Compound  Symmetry  Case  Functional  Remark  Result
Rb2AgBr3Cl  #38  neutral Rb-site vacancy (V_Rb), periodic cell with 28 atoms  AM05  -  density of states within about 0.4 eV of the Fermi energy 0.357 states/eV per atom
alpha-Ti2O3  -  C-for-O substitution (C_O), sublattice concentration 1/24  HSE06  -  density of states within about 0.4 eV of the Fermi energy 0.062 states/eV per atom
Ba2Zn4AlSn3  #21  -  r2SCAN  -  density of states within about 0.4 eV of the Fermi energy 0.272 states/eV per atom
Mo2RhCo  P4/mmm  -  HSE06  -  density of states within about 0.4 eV of the Fermi energy 0.460 states/eV per atom
TiWB2  #26  neutral native B interstitial (B_i), periodic cell with 32 atoms  HSE06  -  density of states within about 0.4 eV of the Fermi energy 0.172 states/eV per atom
Nb2RhCo  #123  neutral Co-site vacancy (V_Co), periodic cell with 32 atoms  HSE06  -  density of states within about 0.4 eV of the Fermi energy 0.778 states/eV per atom
SrNi2Ge2  #69  -  optB86b-vdW  -  density of states within about 0.4 eV of the Fermi energy 0.628 states/eV per atom
Ba4CuAgO8  #65  -  HSE06  -  density of states within about 0.4 eV of the Fermi energy 0.094 states/eV per atom
Nb11Ta  #65  -  HSE12s  -  density of states within about 0.4 eV of the Fermi energy 1.232 states/eV per atom
Nb2VAu2  #69  -  MGGAC  -  density of states within about 0.4 eV of the Fermi energy 0.691 states/eV per atom
Ir4Ru  #87  -  SCAN+rVV10  -  density of states within about 0.4 eV of the Fermi energy 0.784 states/eV per atom
Ta3RhPt2  #123  -  HISS  -  density of states within about 0.4 eV of the Fermi energy 0.468 states/eV per atom
Sc2ZnAl3  #25  neutral Zn-site vacancy (V_Zn), periodic cell with 36 atoms  BLYP  -  density of states within about 0.4 eV of the Fermi energy 0.577 states/eV per atom
Ru11Rh3  #156  Ag-for-Ru substitution (Ag_Ru) (site 11 of 11), with 3.03% silver  TASK  -  density of states within about 0.4 eV of the Fermi energy 0.871 states/eV per atom
Ba4ZnIn2  #139  -  rev-vdW-DF2  -  density of states within about 0.4 eV of the Fermi energy 0.924 states/eV per atom
ZrPt8  #139  -  PBEsol  -  density of states within about 0.4 eV of the Fermi energy 0.827 states/eV per atom
InBiSb2Ga2Te9  Cm  -  LDA  doubtful: the average over energy may be far from the value at the Fermi level itself, and can even change the other way  density of states within about 0.4 eV of the Fermi energy 0.375 states/eV per atom
AgFe2SbTe4  #39  biaxial ε∥ = -1.2%, (001) plane  PBEsol  -  density of states within about 0.4 eV of the Fermi energy 0.781 states/eV per atom; spin polarisation of the electronic states near the Fermi level 2.94 %; largest local spin magnetic moment μ_spin 2.668 Bohr magnetons; energy difference ΔE with respect to the unstrained lattice 0.956 meV per atom; mean in-plane normal stress in the tension-positive convention -0.466 GPa
Lu10CuAu  #139  under uniaxial strain of +1.2% in the [001] direction  HSE06  -  density of states within about 0.4 eV of the Fermi energy 0.992 states/eV per atom; energy difference ΔE with respect to the unstrained lattice 0.795 meV per atom; axial stress under uniaxial loading (tensile positive) 0.680 GPa
Au5Cu7  C2/m  neutral Cu vacancy (site 1 of 4), 36-atom cell  LDA  -  density of states within about 0.4 eV of the Fermi energy 0.293 states/eV per atom
NiV2Se6  #12  Hf-for-vanadium substitution (Hf_V), sublattice concentration 1/6  HSE06+D3(BJ)  -  density of states within about 0.4 eV of the Fermi energy 0.151 states/eV per atom
TiAsTe  #12  -  HSE06  -  density of states within about 0.4 eV of the Fermi energy 0.138 states/eV per atom
Sn2MnTe4  C2/m  spins parallel  PBEsol  -  density of states within about 0.4 eV of the Fermi energy 0.467 states/eV per atom; spin polarisation of the electronic states near the Fermi level 13.74 %; largest local spin magnetic moment μ_spin 3.568 Bohr magnetons
TaRu3Ni3Al5  #99  Ag-for-Ru substitution (Ag_Ru) (next to 8 Al, 1 Ni and 5 Ru), sublattice concentration 1/12  BEEF-vdW  -  density of states within about 0.4 eV of the Fermi energy 0.514 states/eV per atom
Ir8Al7Co  I4/mmm  close pair  HSE06  -  density of states within about 0.4 eV of the Fermi energy 0.088 states/eV per atom; spin polarisation of the electronic states near the Fermi level 8.21 %; total magnetic moment per cell 5.533 Bohr magnetons; largest local spin magnetic moment μ_spin 2.386 Bohr magnetons
PdAg3Au3In5  P3m1  -  WC  -  density of states within about 0.4 eV of the Fermi energy 0.382 states/eV per atom
MnPd4Cu  P-1  -  vdW-DF-cx  -  density of states within about 0.4 eV of the Fermi energy 0.766 states/eV per atom; largest local spin magnetic moment μ_spin 3.689 Bohr magnetons
LiMg3Ge8  #166  -  vdW-DF2  -  density of states within about 0.4 eV of the Fermi energy 0.205 states/eV per atom
Ta4Co3Ir3Al6  #42  Fmm2 ordering, 50% unlike pairs  r2SCAN  -  density of states within about 0.4 eV of the Fermi energy 0.613 states/eV per atom; spin polarisation of the electronic states near the Fermi level -12.41 %; largest local spin magnetic moment μ_spin 1.654 Bohr magnetons; E − E(Fmm2 order, 75% unlike pairs) -4.170 meV per atom
TiIr3O8  R-3  N substituting for O (next to 3 Ir), 1 in 16  r2SCAN  -  density of states within about 0.4 eV of the Fermi energy 0.405 states/eV per atom
Ta3W2  #139  -  OFR2  -  density of states within about 0.4 eV of the Fermi energy 0.928 states/eV per atom
HfPtNi4  F-43m  -  SCAN+rVV10  -  density of states within about 0.4 eV of the Fermi energy 0.925 states/eV per atom